Calculated properties

According to r2SCAN, YMgIn [P-62m, No. 189] has an electron phonon coupling lambda of 0.08, a three lowest branches share of lambda of 20 %, a superconducting temperature of 0.00 K, a superconducting temperature anisotropic of 0.00 K, a Sommerfeld coefficient with phonon enhancement of 0.96 mJ/(K² mol of formula units) and a states of both spins at Fermi level of 0.13 per eV per atom.
According to PBEsol + spin-orbit coupling, Ca$_{2}$ZrIr$_{3}$ [P6$_{3}$/mmc, No. 194] has an electron phonon coupling lambda of 1.34, a three lowest branches share of lambda of 37 %, a superconducting temperature of 9.9 K, a superconducting temperature anisotropic of 10 K, a superconducting temperature by McMillan's formula of 9.6 K and a superconducting temperature by Allen and Dynes formula of 10 K.